Simulation summary

formula  symmetry  theory  computed band gap, with any spin-orbit shift, less the depth of the self-trapped hole's level [eV]
orthorhombic RbNaSn2O2F6  Pnma, no. 62  derived from HSE06, and from the study of self-trapping (r2SCAN, with the carrier's self-interaction removed), with any spin-orbit correction  1.66